r2SCAN+rVV10 shifted to the HSE06 gap run on C19H16ClNO (P-1, triclinic) finished: computed onset above band gap = 0.12 eV, onset of direct absorption at 10 per μm = 2.86 eV, direct absorption at 589 nm = 0.00 per μm, efficiency of an ideal solar cell 0.5 μm thick by direct absorption = 6.3 %
r2SCAN+rVV10 shifted to the HSE06 gap run on Ba4 Co2 I5 S4 (I4/m, tetragonal) finished: computed onset above band gap = 0.68 eV, onset of direct absorption at 10 per μm = 2.74 eV, direct absorption at 589 nm = 0.16 per μm, efficiency of an ideal solar cell 0.5 μm thick by direct absorption = 11.1 %
r2SCAN shifted to the HSE06 gap run on Ag1 As1 Ge1 O5 (C2/c, monoclinic) finished: computed onset above band gap = 0.76 eV, onset of direct absorption at 10 per μm = 5.05 eV, direct absorption at 589 nm = 0.00 per μm, efficiency of an ideal solar cell 0.5 μm thick by direct absorption = 4.7 %
r2SCAN+rVV10 shifted to the HSE06 gap run on As1 Hg1 Sb1 Sr2 (Cmc21, orthorhombic) finished: computed onset above band gap = 0.08 eV, direct absorption at 589 nm = 14 per μm, efficiency of an ideal solar cell 0.5 μm thick by direct absorption = 12.0 %